Within r²SCAN+U, Mn3In3F11 (P1) (remark: the magnetic order is undecided) is found to have a magnetic moment of 5.00 μB per formula unit. Within r²SCAN+rVV10, Al2MoSe4 (R-3) is found to have a magnetic moment of 0.00 μB/formula unit. FeOsCl8 (Immm) was studied in r²SCAN+U+rVV10, where its magnetic moment equals 0.00 μB per formula unit. NiAg (Cmmm) was studied in DFT (PBEsol), where its net moment per formula unit equals 0.20 μB. PuPt2 (Fd-3m) was studied in PBEsol+SOC, where its total spin moment per formula unit equals 4.70 μB. Within r²SCAN+D3(BJ), C6H14Cl4CoP2 (P21/c) (remark: another spin order may be lower) is found to have a magnetic moment of 3.00 μB/formula unit. LaPt2Al3 (P6/mmm) was studied in DFT-LDA, where its net magnetic moment equals 0.00 μB per formula unit. LaRuF7 (Cmmm) was studied in r²SCAN+rVV10 (remark: the magnetic order is undecided), where its total magnetic moment per formula unit equals 0.00 μB.